Crystal  Symmetry  Case  Theory  Remark  Result  experimental value
orthorhombic Ba<sub>14</sub>SrPt  #38  -  DFT (r2SCAN)  -  net magnetic moment 0.02 μB per atom  -
monoclinic CaYNi  #12  -  DFT (r2SCAN)  -  magnetisation 0.036 T; spin polarisation at Fermi level -1 %  -
triclinic Ni<sub>3</sub>Si<sub>4</sub>O<sub>12</sub>  #2  -  r2SCAN+U+rVV10  -  density 3.72 g/cm³; energy above competing phases 31 meV/atom  -
cubic Sc<sub>6</sub>ZrSe<sub>8</sub>  #225  -  DFT (r2SCAN)  -  net magnetic moment 0.00 μB per atom  -
monoclinic Au<sub>4</sub>Te<sub>2</sub>SeS  #8  -  HSE03+SOC  doubtful: it relaxed to a cell whose proportions differ from the given one's by over 8%  volume 26.5 Å³ per atom  -
alpha-aluminum oxide  -  complex of O-site Cl and the O self-interstitial  hybrid DFT (HSE06)  Cl_O–O_i(+5) can rearrange into a lower defect; Cl_O–O_i(+5) has rearranged away from the named sites; Cl_O–O_i(+5) may not be converged  transition level above valence band (+5/+2) 0.05 eV; transition level below conduction band (+5/+2) 8.05 eV  -
orthorhombic KV<sub>4</sub>O<sub>10</sub>  #63  -  r2SCAN+U  -  mean Bader charge (K) 0.91 e; mean Bader charge (V) 2.28 e; mean Bader charge (O) -1.00 e  -
orthorhombic Mg<sub>6</sub>InGa<sub>6</sub>  #71  -  DFT (r2SCAN)  -  bulk modulus 52 GPa  -
monoclinic CaTiOsO<sub>6</sub>  #5  -  DFT (r2SCAN)  -  nearest neighbours (Os–O) 1.86 Å; nearest neighbours (Ti–O) 1.88 Å; nearest neighbours (Ca–O) 2.34 Å  -
monoclinic AgMoO<sub>2</sub>(PO<sub>4</sub>)  #14  -  DFT (r2SCAN)  -  formation energy -1.91 eV per atom  -
tetragonal BiGaO<sub>2</sub>S  #99  -  r2SCAN with spin–orbit coupling  -  valence spin splitting 8 meV; valence spin splitting coefficient α 0.22 eV Å; conduction spin splitting 4 meV; conduction spin splitting coefficient α 0.23 eV Å  -
rhombohedral SrMn<sub>2</sub>(PO<sub>4</sub>)<sub>2</sub>  #148  -  r2SCAN+U  -  largest spin moment within a sphere 4.21 μB  -
orthorhombic potassium zinc chloride (K<sub>2</sub>ZnCl<sub>4</sub>)  #62  -  r2SCAN+rVV10 shifted to the HSE06 gap  -  onset of direct absorption at 1 per μm 6.04 eV; theoretical onset above band gap 0.08 eV; onset of direct absorption at 10 per μm 6.77 eV; direct absorption at 589 nm 0.00 per μm; efficiency of an ideal solar cell 0.5 μm thick by direct absorption 0.0 %  -
orthorhombic CuIrO<sub>4</sub>  #65  (100) facet, O-terminated, with CuIrO<sub>2</sub> beneath  DFT (r2SCAN)  -  surface energy 1.06 J/m²  -
cubic Sm<sub>3</sub>Sb<sub>5</sub>O<sub>12</sub>  #217  -  DFT (r2SCAN)  -  hydrostatic bulk modulus 67.6 GPa  -
LiCd2GaS4  I-42m  -  TASK  -  mean electron effective mass 0.29 electron masses  -
hexagonal KTaSe<sub>3</sub>  #186  -  r2SCAN+rVV10  -  plasma frequency 0.84 eV; rms Fermi velocity 2.49 ×10⁵ m/s; resistivity times mean free path 184 ×10⁻¹⁶ Ω m²; lowest plasma frequency 0.72 eV; highest plasma frequency 0.89 eV; resistivity times mean free path along best axis 160 ×10⁻¹⁶ Ω m²  -
AgInSeS  I212121  -  r2SCAN+rVV10  -  vibrational free energy (50 K) 26 meV/atom; vibrational free energy (100 K) 18 meV/atom; vibrational free energy (200 K) -8 meV/atom; vibrational free energy (298 K) -46 meV/atom; vibrational free energy (600 K) -205 meV/atom; vibrational free energy (1000 K) -475 meV/atom  -
tetragonal RaAc<sub>2</sub>ZnS<sub>5</sub>  #140  -  r2SCAN+rVV10  -  band centre from the valence band top (filled shells, S 3p) -1.80 eV  -
rhombohedral Ba<sub>2</sub>LaSbO<sub>6</sub>  #148  La-site Zr  hybrid DFT (HSE06)  -  transition level above valence band (+1/-1) 4.24 eV; transition level below conduction band (+1/-1) 1.61 eV; transition level above valence band (-1/-3) 4.29 eV; transition level below conduction band (-1/-3) 1.57 eV  -
orthorhombic BaAu<sub>2</sub>SiSe<sub>4</sub>  #23  -  r2SCAN+rVV10  -  mean on site force constant (Ba) 44 N/m; mean on site force constant (Au) 103 N/m; mean on site force constant (Si) 234 N/m; mean on site force constant (Se) 133 N/m  -
BaLa2Hg3  P4/mmm  -  DFT (r2SCAN)  -  theoretical band gap 0.00 eV  -
trigonal PtCuAl<sub>3</sub>  #156  -  AM05  doubtful: it includes the strain energy of another functional's geometry  formation energy -0.55 eV per atom  -
rhombohedral Sc<sub>2</sub>Zn<sub>15</sub>Ga<sub>2</sub>  #166  -  DFT (r2SCAN)  -  unscreened plasma energy of free electrons 4.36 eV; least unscreened plasma energy over polarisations 4.12 eV; lowest plasmon 12.93 eV; sunlight absorbed by an opaque piece 35 %; daylight through a 10 nm film 12 %; width of hyperbolic range 0.00 eV  -
CeSrLiCl6  #163  -  r2SCAN+U shifted to the HSE06 gap  -  onset of direct absorption at 1 per μm 6.25 eV; theoretical onset above band gap 1.42 eV; onset of direct absorption at 10 per μm 7.80 eV; direct absorption at 589 nm 0.00 per μm; efficiency of an ideal solar cell 0.5 μm thick by direct absorption 0.0 %  -
triclinic C<sub>5</sub>H<sub>7</sub>N<sub>11</sub>O<sub>6</sub>  #2  at 0.5 GPa  HSE06+D3(BJ)  doubtful  mean electron effective mass 3.97 electron masses  -
monoclinic Sr<sub>2</sub>SiS<sub>4</sub>  #11  free holes  r2SCAN with spin–orbit coupling  -  highest power factor over relaxation time (300 K) 10 ×10¹⁰ W/(m K² s); highest power factor over relaxation time (600 K) 21 ×10¹⁰ W/(m K² s); highest power factor over relaxation time (900 K) 32 ×10¹⁰ W/(m K² s)  -
LaPd<sub>3</sub>(110)/CaGa<sub>2</sub>As<sub>2</sub>(11-20)  -  -  r2SCAN+rVV10  -  shortest distance across 2.40 Å; interface dipole 0.55 eV  -
monoclinic PdAu<sub>3</sub>I<sub>8</sub>  #12  -  r2SCAN+rVV10  -  mean Bader basin volume (Pd) 20.4 Å³; mean Bader basin volume (Au) 23.9 Å³; mean Bader basin volume (I) 40.1 Å³  -
GdSiO3(OH)  P21/c  -  r2SCAN shifted to the HSE06 gap  -  onset of direct absorption at 1 per μm 6.94 eV; theoretical onset above band gap 0.51 eV; onset of direct absorption at 10 per μm 7.50 eV; direct absorption at 589 nm 0.00 per μm; efficiency of an ideal solar cell 0.5 μm thick by direct absorption 0.0 %  -
TiAl  P4/mmm  on the lattice of MnAl  HSEsol  -  density of states within about 0.2 eV of the Fermi level 0.536 states/eV per atom; mean Fermi velocity 5.261 10⁵ m/s  -
rhombohedral yttria (Y<sub>2</sub>O<sub>3</sub>)  #167  -  DFT (r2SCAN)  -  shear modulus 67 GPa; Young's modulus 174 GPa  Y2O3 (Ia-3): shear modulus 69.6 GPa (ceramic, 298 K, extrapolated to zero porosity), Young's modulus 173 GPa (polycrystal, 293 K)